First-principles data

Calculations on NaCuScCl6 (C2) with r2SCAN+U yield a minimum Cu–Cl interatomic distance of 2.32 Å, a minimum Sc–Cl interatomic distance of 2.41 Å and a minimum Na–Cl interatomic distance of 2.78 Å. With r2SCAN+U, we obtain for NiCoP2O7 (C2) a Ni a-axis RMS displacement at 298 K of 0.091 Å, an rms vibrational amplitude of Ni in the b direction at 298 K of 0.069 Å, a root mean square atomic displacement (Ni, ∥ c, 298 K) of 0.080 Å, a Co a-axis RMS displacement at 298 K of 0.104 Å, an rms vibrational amplitude of Co in the b direction at 298 K of 0.070 Å and a root mean square atomic displacement (Co, ∥ c, 298 K) of 0.111 Å. With r²SCAN, we obtain for Mg2NF (I4_1/amd) a ΔE_hull of 4 meV/atom, a cohesive energy of 4.29 eV/atom and a density of 3.10 g cm⁻³. In experiments on Mg2NF (I41/amd), the density is 3.07 g/cm³ (tetragonal, X-ray density, powder X-ray diffraction). Calculations on ScAl4P5 (I-4) with GGA-PBEsol yield a mean high-frequency relative permittivity of 8.870 and a long-wavelength index of refraction (isotropic average) of 2.978. With PBE0, we obtain for Ca on Zr's site next to Si on Zr's site in monoclinic ZrO2 (P21/c) (remark: the host may rearrange around Ca_Zr–Si_Zr(0); the host may rearrange around Ca_Zr(0)) a binding energy of the complex (energy cost of separating the pair) for (Ca_Zr-Si_Zr) (q = 0) formed from Ca_Zr (q = 0) + Si_Zr (q = 0) of 1.21 eV. With r2SCAN with HSE06 band edges, we obtain for interstitial Al in HfSiO4 (I41/amd) (in the growth that favours it most) a defect formation energy E^f for a mid-gap Fermi level of 2.64 eV. With r²SCAN, we obtain for Hf2V3Ge (P6_3/mmc) a net spin moment μ_S from a spin-orbit calculation of 1.01 μB per formula unit. With r²SCAN, we obtain for reidite (ZrSiO4) (I41/a) a ⟨V_Bader⟩(Zr) of 9.6 Å3, a ⟨V_Bader⟩(Si) of 2.8 Å3 and a ⟨V_Bader⟩(O) of 11.7 Å3.